DFT results

Task: estimate the r2SCAN with HSE06 band edges result for a hydrogen interstitial defect (H_i) in Mo3MgS4 (space group No. 2).
Answer: (+/-) thermodynamic transition level above the valence band edge 1.56 eV and (+/-) thermodynamic transition level below the conduction band edge 0.33 eV

Q: What does r2SCAN with HSE06 band edges give for a hydrogen interstitial defect (H_i) in 4M-yttrium fluoroselenide?
A: The (+/-) thermodynamic transition level above the valence band edge is 1.65 eV and the (+/-) thermodynamic transition level below the conduction band edge is 1.40 eV.

Q: What does r2SCAN with HSE06 band edges give for the zinc vacancy (V_Zn) in PdZnSr3O6 (space group No. 167)?
A: The (-/2-) thermodynamic transition level above the valence band edge is 1.48 eV and the (-/2-) thermodynamic transition level below the conduction band edge is 2.34 eV.

Q: What does HSE06 give for F on O's site in V2O3(SeO3)2 (space group P21/c) (site 4e at 0.06 0.54 0.84) (remark: further charges may be stable)?
A: The (+/0) thermodynamic transition level above the valence band edge is 2.41 eV and the (+/0) thermodynamic transition level below the conduction band edge is 0.89 eV.

Q: What does r2SCAN with HSE06 band edges give for oxygen on the phosphorus site (O_P) in SrGe2P2 (space group No. 105)?
A: The (+/-) thermodynamic transition level above the valence band edge is 0.74 eV and the (+/-) thermodynamic transition level below the conduction band edge is 0.38 eV.

Q: What does r2SCAN with HSE06 band edges give for aluminum on the zinc site (Al_Zn) in ZnCaF4 (space group No. 88)?
A: The (+/0) thermodynamic transition level above the valence band edge is 6.59 eV and the (+/0) thermodynamic transition level below the conduction band edge is 1.16 eV.

Q: What does HSE06 give for an yttrium–lanthanum defect pair (Y_Hf–La_Hf) in HZO (space group No. 7) (ordered alloy structure) (remark: the host may rearrange around La_Hf–Y_Hf(+2); the host may rearrange around La_Hf–Y_Hf(+1))?
A: The (2+/+) thermodynamic transition level above the valence band edge is 0.47 eV and the (2+/+) thermodynamic transition level below the conduction band edge is 5.11 eV.

Q: What does DD-RSH-CAM give for lithium on the magnesium site (Li_Mg) in kieserite (MgSO4·H2O) (remark: further charges may be stable)?
A: The (0/-) thermodynamic transition level above the valence band edge is 2.89 eV and the (0/-) thermodynamic transition level below the conduction band edge is 7.91 eV.

Q: What does HSE06 give for a silicon–phosphorus defect pair (Si_Hf–P_Si) in hafnium silicate (space group No. 141)?
A: The (+/0) thermodynamic transition level above the valence band edge is 5.02 eV, the (+/0) thermodynamic transition level below the conduction band edge is 2.22 eV, the (0/-) thermodynamic transition level above the valence band edge is 5.13 eV and the (0/-) thermodynamic transition level below the conduction band edge is 2.11 eV.

Q: What does r2SCAN with HSE06 band edges give for Li on Ca's site in Ca2ZrTiSi2O10 (space group P-1) (remark: further charges may be stable)?
A: The (2+/+) thermodynamic transition level above the valence band edge is 0.76 eV, the (2+/+) thermodynamic transition level below the conduction band edge is 4.25 eV, the (+/0) thermodynamic transition level above the valence band edge is 0.96 eV, the (+/0) thermodynamic transition level below the conduction band edge is 4.06 eV, the (0/-) thermodynamic transition level above the valence band edge is 1.11 eV and the (0/-) thermodynamic transition level below the conduction band edge is 3.91 eV.

Q: What does r2SCAN+rVV10 with HSE06 band edges give for Ba on Rb's site in RbDyS2 (space group R-3m) (remark: 4f levels left out)?
A: The (+/0) thermodynamic transition level above the valence band edge is 3.13 eV and the (+/0) thermodynamic transition level below the conduction band edge is 0.06 eV.

Q: What does r²SCAN give for interstitial H in Cu2O (space group Pn-3m)?
A: The (+/0) thermodynamic transition level above the valence band edge is 0.11 eV.

Q: What does HSE06 give for B vacancy in CaMgB14 (space group Imma) (site 8h at 0 0.14 0.38)?
A: The (3+/2+) thermodynamic transition level above the valence band edge is 0.33 eV, the (3+/2+) thermodynamic transition level below the conduction band edge is 1.44 eV, the (2+/+) thermodynamic transition level above the valence band edge is 0.60 eV, the (2+/+) thermodynamic transition level below the conduction band edge is 1.18 eV, the (+/0) thermodynamic transition level above the valence band edge is 0.97 eV and the (+/0) thermodynamic transition level below the conduction band edge is 0.80 eV.

Q: What does HSE06 give for the lanthanum vacancy (V_La) in lanthanum aluminate (space group No. 63) (site at 0 0 0, multiplicity 4, Wyckoff letter a)?
A: The (-/2-) thermodynamic transition level above the valence band edge is 1.70 eV, the (-/2-) thermodynamic transition level below the conduction band edge is 4.38 eV, the (2-/3-) thermodynamic transition level above the valence band edge is 1.74 eV and the (2-/3-) thermodynamic transition level below the conduction band edge is 4.34 eV.

Q: What does r2SCAN with HSE06 band edges give for phosphorus on the germanium site (P_Ge) in orthorhombic Ru2Ge3 (8d site (0.07, 0.22, 0.96))?
A: The (+/0) thermodynamic transition level above the valence band edge is 0.86 eV and the (+/0) thermodynamic transition level below the conduction band edge is 0.01 eV.

Task: estimate the HSE06 result for silicon on the aluminum site (Si_Al) in Al2Si2O7 (space group No. 15).
Answer: (+/0) thermodynamic transition level above the valence band edge 6.31 eV, (+/0) thermodynamic transition level below the conduction band edge 0.88 eV, (0/-) thermodynamic transition level above the valence band edge 6.33 eV, (0/-) thermodynamic transition level below the conduction band edge 0.86 eV, (-/2-) thermodynamic transition level above the valence band edge 6.48 eV and (-/2-) thermodynamic transition level below the conduction band edge 0.71 eV

Q: What does HSE06 give for Sb on Se's site in HfSe3 (space group P21/m) (site 2e at 0.61 0.25 0.83)?
A: The (0/-) thermodynamic transition level above the valence band edge is 0.73 eV and the (0/-) thermodynamic transition level below the conduction band edge is 0.22 eV.

Q: What does HSE06 give for the tantalum vacancy (V_Ta) in alumotantite (aluminum tantalate)?
A: The (3-/4-) thermodynamic transition level above the valence band edge is 2.00 eV, the (3-/4-) thermodynamic transition level below the conduction band edge is 2.96 eV, the (4-/5-) thermodynamic transition level above the valence band edge is 2.06 eV and the (4-/5-) thermodynamic transition level below the conduction band edge is 2.90 eV.

Q: What does r²SCAN give for a vacancy–selenium defect pair (V_Mo–Se_S) in 2H-molybdenum disulfide (space group No. 194) (remark: Se_S–v_Mo(-3) may not be converged)?
A: The (2-/3-) thermodynamic transition level above the valence band edge is 1.01 eV.

Q: What does HSE06 give for zinc on the copper site (Zn_Cu) in chalcopyrite-type CuPN2?
A: The (+/0) thermodynamic transition level above the valence band edge is 3.23 eV and the (+/0) thermodynamic transition level below the conduction band edge is 0.05 eV.

Q: What does r2SCAN+rVV10 with HSE06 band edges give for the arsenic vacancy (V_As) in chalcopyrite SnMgAs2?
A: The (+/0) thermodynamic transition level above the valence band edge is 0.50 eV, the (+/0) thermodynamic transition level below the conduction band edge is 0.80 eV, the (0/-) thermodynamic transition level above the valence band edge is 0.77 eV and the (0/-) thermodynamic transition level below the conduction band edge is 0.52 eV.

Q: What does r²SCAN give for a cobalt interstitial defect (Co_i) in amorphous Hf33.33O66.67 (at.%) (site-averaged) (remark: the same calculation in HSE06 failed its lab check; a learned potential made the glass)?
A: The (3+/2+) thermodynamic transition level above the valence band edge is 0.75 eV, the (2+/+) thermodynamic transition level above the valence band edge is 2.38 eV and the (+/0) thermodynamic transition level above the valence band edge is 3.54 eV.

Q: What does r2SCAN with HSE06 band edges give for lithium on the magnesium site (Li_Mg) in MgAg2SiS4 (space group No. 82)?
A: The (0/-) thermodynamic transition level above the valence band edge is 0.26 eV and the (0/-) thermodynamic transition level below the conduction band edge is 2.67 eV.

Task: estimate the r2SCAN+rVV10 with HSE06 band edges result for interstitial Ca in anti-Ruddlesden-Popper Ca4Sb2O (space group I4/mmm) (remark: further charges may be stable).
Answer: (2+/+) thermodynamic transition level above the valence band edge 1.51 eV, (2+/+) thermodynamic transition level below the conduction band edge 0.03 eV, (+/0) thermodynamic transition level above the valence band edge 1.53 eV and (+/0) thermodynamic transition level below the conduction band edge 0.01 eV